DFT results

SrO [P63/mmc] was studied in r2SCAN, where its heat capacity Cv at 50 K equals 8.8 J/(mol K), its heat capacity Cv at 100 K equals 24.4 J/(mol K), its heat capacity Cv at 200 K equals 39.6 J/(mol K), its heat capacity Cv at 298 K equals 44.6 J/(mol K), its heat capacity Cv at 600 K equals 48.4 J/(mol K) and its heat capacity Cv at 1000 K equals 49.4 J/(mol K). When SrO (Fm-3m) is measured, the heat capacity is 45.03 J/(mol K) (298 K).
Se2S [P2_1] was studied in r²SCAN+rVV10, where its heat capacity Cv at 50 K equals 29.1 J/(mol K), its heat capacity Cv at 100 K equals 48.6 J/(mol K), its heat capacity Cv at 200 K equals 64.5 J/(mol K), its heat capacity Cv at 298 K equals 69.6 J/(mol K), its heat capacity Cv at 600 K equals 73.5 J/(mol K) and its heat capacity Cv at 1000 K equals 74.4 J/(mol K).